First-principles data

r2SCAN meta-GGA gives LaZn2Ga2 (I4/mmm, tetragonal) a density ρ of 6.98 g/cm^3, an E_hull (compound itself excluded from the hull) of -25 meV atom⁻¹, a cohesive energy E_c of 3.10 eV atom⁻¹ and a density of states at the Fermi level of 0.26 per eV per atom.
r²SCAN+rVV10 predicts that CsIF2 (R-3m) has a density ρ of 3.96 g/cm^3, an E_hull (compound itself excluded from the hull) of 21 meV atom⁻¹ and a cohesive energy E_c of 3.03 eV atom⁻¹.
r2SCAN meta-GGA gives Tl2AlF5·H2O (Cmcm, orthorhombic) a density ρ of 6.00 g/cm^3, an E_hull (compound itself excluded from the hull) of -8 meV atom⁻¹ and a cohesive energy E_c of 4.21 eV atom⁻¹.
r2SCAN meta-GGA predicts that ThGe2O6 (P-31m) has a density ρ of 7.32 g/cm^3, an E_hull (compound itself excluded from the hull) of 9 meV atom⁻¹ and a cohesive energy E_c of 6.02 eV atom⁻¹.
r2SCAN meta-GGA gives KNaCuAs (Amm2) a density ρ of 3.34 g/cm^3, an E_hull (compound itself excluded from the hull) of 37 meV atom⁻¹ and a cohesive energy E_c of 2.60 eV atom⁻¹.
Experiment gives ThTi2O6 (C2/m) a density of 6.08 g/cm³ (β, brannerite, single crystal, from lattice constants, X-ray). r²SCAN+rVV10 gives thorium titanate (ThTi2O6) (C2/m, monoclinic) a density ρ of 6.12 g/cm^3, an E_hull (compound itself excluded from the hull) of 10 meV atom⁻¹ and a cohesive energy E_c of 7.36 eV atom⁻¹.
r²SCAN+rVV10 gives AcPbBi2 (P4/mmm) a density ρ of 10.92 g/cm^3, an E_hull (compound itself excluded from the hull) of 31 meV atom⁻¹, a cohesive energy E_c of 3.62 eV atom⁻¹ and a density of states at the Fermi level of 0.60 per eV per atom.
r²SCAN+rVV10 predicts that TaOBr2 (C2/m, monoclinic) has a density ρ of 6.56 g/cm^3, an E_hull (compound itself excluded from the hull) of -16 meV atom⁻¹ and a cohesive energy E_c of 5.34 eV atom⁻¹.